Simulation summary

With PET-OMat-S (machine-learned potential), we obtain for VLi2Te2 (space group P-4m2, no. 115) a volume of the conventional unit cell (5 atoms) of 133.4 Å³. With GGA-PBEsol, we obtain for RuTi2 (space group I4/mmm) (remark: doubtful: it relaxed to a cell whose proportions differ from the given one's by over 8%) a volume of the conventional unit cell (6 atoms) of 88.74 Å³ and a volume per atom of 14.79 Å³. With r2SCAN+U, we obtain for FeCdF5 (space group C2/c, no. 15) a volume of the conventional unit cell (28 atoms) of 396.2 Å³. Calculations on CaCoC (space group P4/nmm) with GGA-PBEsol yield a volume of the conventional unit cell of 90.72 Å³ and a number of atoms in the cell of 6. With r²SCAN, we obtain for Cu6Ca2As5 (space group I4/mmm, no. 139) a volume of the conventional unit cell (26 atoms) of 443.0 Å³. Calculations on BeLi2H4 (space group Fd-3m, no. 227) with r²SCAN yield a volume of the conventional unit cell (Z = 8) of 412.2 Å³. Calculations on Sn4Ge3Si (space group P-43m, no. 215) with r²SCAN yield a volume of the conventional unit cell of 227.0 Å³ and a number of formula units Z of 1. Calculations on wurtzite GeC with r²SCAN yield a volume of the conventional unit cell (Z = 2) of 47.61 Å³. Calculations on Re2SSe3 (space group P3m1) with LDA (remark: doubtful: it relaxed to a cell whose proportions differ from the given one's by over 8%) yield a volume of the conventional unit cell (6 atoms) of 107.8 Å³ and a volume per atom of 17.96 Å³. With PBE+D3, we obtain for CrB-type CaSi (space group Cmcm) a volume of the conventional unit cell (8 atoms) of 185.1 Å³ and a volume per atom of 23.14 Å³. Calculations on InPdPtZr (space group F-43m, no. 216) with rSCAN yield a volume of the conventional unit cell of 286.7 Å³, a number of formula units Z of 4 and a volume per atom of 17.92 Å³. With r²SCAN, we obtain for AgCuPt12Zr2 (space group I4/mmm, no. 139) a volume of the conventional unit cell (Z = 2) of 502.0 Å³. With r²SCAN, we obtain for Al6Zn2Ca (space group P4/mmm, no. 123) a volume of the conventional unit cell of 159.1 Å³, a number of atoms in the cell of 9 and a volume per atom of 17.68 Å³. With r²SCAN, we obtain for ZnAg2SiSeS3 (space group P1, no. 1) a volume of the conventional unit cell (8 atoms) of 172.3 Å³. With PET-OMat-S (machine-learned potential), we obtain for Ti4C5 (space group I4/m, no. 87) a volume of the conventional unit cell (18 atoms) of 203.1 Å³. With GFN1-xTB (tight binding), we obtain for SnSiGe2 (space group C2/m) a volume of the conventional unit cell of 407.1 Å³, a number of formula units Z of 4 and a volume per atom of 25.45 Å³.